Computed values

Q: What does PET-OMat-S (machine-learned potential) give for Ga3Al2P5 [R3m]?
A: The unit-cell volume (hexagonal axes) is 626.2 Å³, the number of formula units Z is 3 and the volume per atom is 20.87 Å³.

Q: What does r2SCAN+D4 give for tetragonal germanium arsenide?
A: The unit-cell volume (4 atoms) is 80.36 Å³.

Task: estimate the OFR2 result for SrCuGe₃ [I4mm].
Answer: unit-cell volume 195.2 Å³ and number of atoms in the cell 10

Q: What does SevenNet-l3i5+D3(BJ) (machine-learned potential) give for ordered Sc₀.₂₅Al₀.₇₅N [Cm]?
A: The unit-cell volume is 180.9 Å³ and the number of atoms in the cell is 16.

Task: estimate the PET-OMAD-S (machine-learned potential) result for bismuth antimonide [R3m].
Answer: unit-cell volume (hexagonal axes, 6 atoms) 193.5 Å³

Q: What does PET-OMat-S (machine-learned potential) give for fcc palladium?
A: The unit-cell volume (4 atoms) is 61.31 Å³.

Task: estimate the HSE06 result for RhIn2 [Fm-3m].
Answer: unit-cell volume (12 atoms) 252.2 Å³

Task: estimate the r2SCAN result for Na₃Sc(BO₃)₂ [P312].
Answer: unit-cell volume (12 atoms) 140.8 Å³

Task: estimate the LDA result for lead scandium tantalate [P4/mmm].
Answer: unit-cell volume (Z = 1) 130.1 Å³ and volume per atom 13.01 Å³

Q: What does r2SCAN give for HfNiIrGa [I-4m2]?
A: The unit-cell volume (8 atoms) is 118.0 Å³.

Q: What does r2SCAN give for strontium zirconium oxide [R-3m]?
A: The unit-cell volume (hexagonal axes) is 1789 Å³ and the number of formula units Z is 18.

Q: What does PBE give for Zn4TeSe3 [P-43m]?
A: The unit-cell volume is 200.6 Å³ and the number of formula units Z is 1.